Q: What does r2SCAN with HSE06 band edges give for a N dopant on an O site in Al4Sc2Sr6O15 (C2, No. 5) (Wyck. 4c, x/a = 0.24, y/b = 0.3, z/c = 0.23)?
A: The ε(1+/0) − E_v is 1.39 eV, the donor ionization energy (1+/0) is 4.39 eV, the acceptor ionization energy (0/1-) is 2.42 eV and the E_c − ε(0/1-) is 3.36 eV.

Task: estimate the DFT-HSE06 result for interstitial H in Rb2Pd3Se4 (Fddd).
Answer: ε(1+/0) − E_v 1.08 eV and donor ionization energy (1+/0) 0.55 eV

Task: estimate the r2SCAN with HSE06 band edges result for interstitial H in K4B10O15(OH)4 (C2/c).
Answer: ε(1+/1-) − E_v 4.04 eV and E_c − ε(1+/1-) 2.98 eV

Q: What does DFT-HSE06 give for a Ge self-interstitial in BeGeN2 (Pna2_1, No. 33)?
A: The ε(4+/2+) − E_v is 2.88 eV, the E_c − ε(4+/2+) is 2.15 eV, the ε(2+/0) − E_v is 3.05 eV, the E_c − ε(2+/0) is 1.98 eV, the acceptor ionization energy (0/1-) is 3.62 eV and the E_c − ε(0/1-) is 1.41 eV.

Task: estimate the DD-RSH-CAM result for a Ga self-interstitial in 2H-gallium(III) phosphide (remark: further charges may be stable).
Answer: ε(2+/1+) − E_v 0.00 eV, E_c − ε(2+/1+) 2.29 eV, ε(1+/0) − E_v 2.27 eV and donor ionization energy (1+/0) 0.02 eV

Q: What does DFT-HSE06 give for a Li dopant on a Zn site in AlZn2CuS4 (I-42m, No. 121) (remark: further charges may be stable)?
A: The acceptor ionization energy (0/1-) is 0.34 eV and the E_c − ε(0/1-) is 2.75 eV.

Q: What does DFT-HSE06 give for Ga vacancy in GaPSeS3 (P1) (remark: further charges may be stable)?
A: The ε(3+/1+) − E_v is 0.30 eV, the E_c − ε(3+/1+) is 2.84 eV, the ε(1+/1-) − E_v is 1.05 eV, the E_c − ε(1+/1-) is 2.08 eV, the ε(1-/3-) − E_v is 2.16 eV and the E_c − ε(1-/3-) is 0.97 eV.

Q: What does DFT-HSE06 give for a H dopant on an O site in ZnSnO3 glass (mean value for the sites sampled) (remark: this method failed its lab check; a learned potential made the glass; only 2 of 6 sites gave a value)?
A: The ε(1+/0) − E_v is 3.04 eV, the donor ionization energy (1+/0) is -0.62 eV, the acceptor ionization energy (0/1-) is 2.08 eV and the E_c − ε(0/1-) is 0.34 eV.

Q: What does r2SCAN with HSE06 band edges give for interstitial H in NdSF (P4/nmm) (remark: 4f levels left out)?
A: The ε(1+/0) − E_v is 2.13 eV and the donor ionization energy (1+/0) is 0.02 eV.

Q: What does r2SCAN with HSE06 band edges give for an O self-interstitial in yttrium(III) carbonate (I2_13, No. 199)?
A: The ε(2+/1+) − E_v is 0.30 eV, the E_c − ε(2+/1+) is 7.43 eV, the ε(1+/0) − E_v is 1.81 eV and the donor ionization energy (1+/0) is 5.92 eV.

Q: What does r2SCAN+rVV10 with HSE06 band edges give for interstitial Li in TeSe2 (R-3m)?
A: The ε(1+/0) − E_v is 0.41 eV and the donor ionization energy (1+/0) is 0.00 eV.

Q: What does r2SCAN+rVV10 with HSE06 band edges give for a S-site vacancy in In2Bi4S9 (P-3c1, No. 165) (6f site at (0.28, 0, 0.25)) (remark: further charges may be stable)?
A: The ε(2+/0) − E_v is 0.96 eV and the E_c − ε(2+/0) is 0.30 eV.